DFT results

r2SCAN + spin-orbit coupling run on BiInSe₃ (space group Cmc2₁, #36), holes in the valence band (remark: The undoped crystal's own electrons and holes change the coefficient by 10 μV/K or more up to 10¹⁸ per cm³ at 900 K, and the second set's often at heavier doping and lower temperature too. Those values hang on the gap, and on giving electrons and holes the same relaxation time. r2SCAN usually makes a gap too narrow. HSE06 gives these bands a gap of 1.15 eV) finished: thermoelectric power at 900 K and a carrier density of 1e+18 cm⁻³ = 564 μV K⁻¹, thermoelectric power at 900 K and a carrier density of 1e+19 cm⁻³ = 514 μV K⁻¹, thermoelectric power at 900 K and a carrier density of 1e+20 cm⁻³ = 321 μV K⁻¹, thermoelectric power at 900 K and a carrier density of 1e+21 cm⁻³ = 139 μV K⁻¹
r2SCAN+rVV10 run on Ca16Si3Sb2Te7 (space group P1), neutral Te vacancy finished: change in net spin moment caused by a single vacancy = 0.00 Bohr magnetons